DFT results

| compound | symmetry | method | wire-grid extinction ratio at 365 nm [dB] | wire-grid transmittance at 365 nm [%] |
|---|---|---|---|---|
| TiNb2C3 | No. 12 | Meep, on r2SCAN | 50.3 | 60 |
| Dy3TlS | No. 62 | Meep, on r2SCAN | 16.8 | 64 |
| Sc2Au2SnSi | No. 160 | Meep, on r2SCAN with the gap of HSE06 | 37.3 | 64 |
| Zr2Fe3Ge | No. 194 | Meep, on r2SCAN | 29.9 | 66 |
| Sc3TiN4 | No. 65 | Meep, on r2SCAN | 16.1 | 73 |
| TbFe2Ge2 | No. 139 | Meep, on r2SCAN | 24.1 | 66 |
| Ti4AlC3 | No. 194 | Meep, on r2SCAN | 31.2 | 65 |
| Ni2V4O9 | No. 9 | Meep, on r2SCAN+U with the gap of HSE06 | 1.9 | 90 |